Within r2SCAN, Fe3ZnC (space group R-3m, #166) is found to have a mean phonon frequency ⟨ω⟩ for Fe atoms of 216 cm⁻¹, a mean phonon frequency ⟨ω⟩ for Zn atoms of 148 cm⁻¹ and a mean phonon frequency ⟨ω⟩ for C atoms of 657 cm⁻¹. BaHf2O5 (space group C2/m, #12) was studied in r2SCAN, where its mean phonon frequency ⟨ω⟩ for Ba atoms equals 93 cm⁻¹, its mean phonon frequency ⟨ω⟩ for Hf atoms equals 166 cm⁻¹ and its mean phonon frequency ⟨ω⟩ for O atoms equals 414 cm⁻¹.